Calculated properties

## Nb₃SnC in #63
r²SCAN results
conventional cell volume (20 atoms): 326.2 Å³

## Mg₂Pd in #140
GGA-PBEsol results
conventional cell volume: 224.1 Å³
number of atoms in the cell: 12
volume per atom: 18.68 Å³

## LaYSiSe in #160
DFT-LDA results
conventional cell volume (hexagonal axes, 12 atoms): 305.1 Å³
volume per atom: 25.42 Å³

## BaNbS₃ in #221
GGA-PBEsol results
conventional cell volume (Z = 1): 112.1 Å³

## ZnF₆ in #2
r2SCAN+rVV10 results
conventional cell volume (7 atoms): 87.50 Å³

## LiPb₄MnTa₅S₁₁ in #160
r2SCAN+rVV10 results
conventional cell volume (hexagonal axes, 66 atoms): 1329 Å³

## SiGe in #156
GGA-PBE results
conventional cell volume (6 atoms): 132.6 Å³
volume per atom: 22.10 Å³

## Ca₂Cu₂Ga in #71
r²SCAN results
conventional cell volume (Z = 2): 205.0 Å³

## BeCu2SiS4 in Aem2
HSE results
conventional cell volume (32 atoms): 539.6 Å³

## AlIn₂GaAs₄ in #111
DFT-LDA results
conventional cell volume (8 atoms): 198.4 Å³
volume per atom: 24.80 Å³

## Sc₂Mg₃Zr₃ in #38
r²SCAN results
conventional cell volume (Z = 2): 370.2 Å³

## AlInGa2P3As in Ima2
PET-OMat-S (machine-learned potential) results
conventional cell volume: 731.7 Å³
number of formula units Z: 4
volume per atom: 22.86 Å³